We ran r²SCAN on CaIrGe2 (No. 71) and found that its formation energy relative to the convex hull is 23 meV per atom, its cohesive energy is 4.89 eV per atom, its electronic DOS g(E_F) is 0.51 per eV per atom, its band value of the electronic specific heat coefficient is 4.84 mJ/(mol K²), its density is 8.10 g/cm³ and its ΔE_f with SOC is -0.640 eV per atom.